Computed values

ZrCuGe2 in #129
functional: r2SCAN meta-GGA
phonon cut-off frequency ν_max: 260 cm^-1
average phonon frequency: 165 cm^-1
equivalent Debye temperature for the first phonon frequency moment: 317 K
maximum phonon gap: 0 cm^-1
zero-point energy (ZPE): 30.7 meV atom⁻¹
c_v at 298 K: 0.314 J g⁻¹ K⁻¹

Zr4Al3 in #191
functional: r2SCAN meta-GGA
phonon cut-off frequency ν_max: 388 cm^-1
average phonon frequency: 202 cm^-1
equivalent Debye temperature for the first phonon frequency moment: 387 K
maximum phonon gap: 0 cm^-1
zero-point energy (ZPE): 37.5 meV atom⁻¹
c_v at 298 K: 0.359 J g⁻¹ K⁻¹

Ca(SCN)2·4H2O in #154
functional: r2SCAN+rVV10
phonon cut-off frequency ν_max: 3633 cm^-1
maximum longitudinal phonon frequency at the Gamma point: 3633 cm^-1
average phonon frequency: 938 cm^-1
equivalent Debye temperature for the first phonon frequency moment: 1800 K
maximum phonon gap: 1310 cm^-1
zero-point energy (ZPE): 174.5 meV atom⁻¹

AgZn2GaS4 in I-42m
functional: r2SCAN meta-GGA
phonon cut-off frequency ν_max: 387 cm^-1
maximum longitudinal phonon frequency at the Gamma point: 387 cm^-1
average phonon frequency: 204 cm^-1
equivalent Debye temperature for the first phonon frequency moment: 392 K
maximum phonon gap: 39 cm^-1
zero-point energy (ZPE): 38.0 meV atom⁻¹

Ga4As3N in #215
functional: r2SCAN meta-GGA
remark: may be too low, without LO-TO splitting
phonon cut-off frequency ν_max: 491 cm^-1

Ag2CdP2S6 in C2/c
functional: r2SCAN+rVV10
phonon cut-off frequency ν_max: 580 cm^-1
maximum longitudinal phonon frequency at the Gamma point: 580 cm^-1
average phonon frequency: 233 cm^-1
equivalent Debye temperature for the first phonon frequency moment: 447 K
maximum phonon gap: 86 cm^-1
zero-point energy (ZPE): 43.3 meV atom⁻¹

BiScO4 in #65
functional: r2SCAN meta-GGA
phonon cut-off frequency ν_max: 713 cm^-1
maximum longitudinal phonon frequency at the Gamma point: 709 cm^-1
average phonon frequency: 345 cm^-1
equivalent Debye temperature for the first phonon frequency moment: 662 K
maximum phonon gap: 0 cm^-1
zero-point energy (ZPE): 64.2 meV atom⁻¹

Ni2PdO4 in Cmmm
functional: r2SCAN+U
phonon cut-off frequency ν_max: 642 cm^-1
maximum longitudinal phonon frequency at the Gamma point: 640 cm^-1
average phonon frequency: 364 cm^-1
equivalent Debye temperature for the first phonon frequency moment: 699 K
maximum phonon gap: 0 cm^-1
zero-point energy (ZPE): 67.8 meV atom⁻¹

(H3O)(HF)3F in P-1
functional: r2SCAN+rVV10
phonon cut-off frequency ν_max: 3340 cm^-1
maximum longitudinal phonon frequency at the Gamma point: 3340 cm^-1
average phonon frequency: 994 cm^-1
equivalent Debye temperature for the first phonon frequency moment: 1908 K
maximum phonon gap: 450 cm^-1
zero-point energy (ZPE): 184.9 meV atom⁻¹

Cs2PtH6 in #225
functional: r2SCAN meta-GGA
phonon cut-off frequency ν_max: 2127 cm^-1
average phonon frequency: 762 cm^-1
equivalent Debye temperature for the first phonon frequency moment: 1461 K
maximum phonon gap: 818 cm^-1
zero-point energy (ZPE): 141.7 meV atom⁻¹
c_v at 298 K: 0.251 J g⁻¹ K⁻¹

Tm2CuB4O10 in #14
functional: r2SCAN meta-GGA
phonon cut-off frequency ν_max: 1292 cm^-1
maximum longitudinal phonon frequency at the Gamma point: 1276 cm^-1
average phonon frequency: 552 cm^-1
equivalent Debye temperature for the first phonon frequency moment: 1059 K
maximum phonon gap: 0 cm^-1
zero-point energy (ZPE): 102.7 meV atom⁻¹

Al2BiSb in #122
functional: r2SCAN+rVV10
phonon cut-off frequency ν_max: 337 cm^-1
average phonon frequency: 185 cm^-1
equivalent Debye temperature for the first phonon frequency moment: 355 K
maximum phonon gap: 129 cm^-1
zero-point energy (ZPE): 34.4 meV atom⁻¹
c_v at 298 K: 0.238 J g⁻¹ K⁻¹

α-Ta5Si3 in I4/mcm
functional: r2SCAN meta-GGA
phonon cut-off frequency ν_max: 413 cm^-1
average phonon frequency: 215 cm^-1
equivalent Debye temperature for the first phonon frequency moment: 412 K
maximum phonon gap: 39 cm^-1
zero-point energy (ZPE): 40.0 meV atom⁻¹
c_v at 298 K: 0.181 J g⁻¹ K⁻¹

BaPtF in R-3m
functional: r2SCAN meta-GGA
phonon cut-off frequency ν_max: 327 cm^-1
maximum longitudinal phonon frequency at the Gamma point: 327 cm^-1
average phonon frequency: 136 cm^-1
equivalent Debye temperature for the first phonon frequency moment: 260 K
maximum phonon gap: 0 cm^-1
zero-point energy (ZPE): 25.2 meV atom⁻¹

Sr2CoInO5 in #36
functional: r2SCAN+U
phonon cut-off frequency ν_max: 707 cm^-1
maximum longitudinal phonon frequency at the Gamma point: 707 cm^-1
average phonon frequency: 286 cm^-1
equivalent Debye temperature for the first phonon frequency moment: 548 K
maximum phonon gap: 61 cm^-1
zero-point energy (ZPE): 53.1 meV atom⁻¹

ZrNi2Si2 in I4/mmm
functional: r2SCAN meta-GGA
phonon cut-off frequency ν_max: 491 cm^-1
average phonon frequency: 254 cm^-1
equivalent Debye temperature for the first phonon frequency moment: 488 K
maximum phonon gap: 83 cm^-1
zero-point energy (ZPE): 47.3 meV atom⁻¹
c_v at 298 K: 0.409 J g⁻¹ K⁻¹